First-principles data

Zr2TiS3H3Cl3 in Cm, #8 | r2SCAN+D3(BJ) | unit cell volume (24 atoms) 387.9 Å³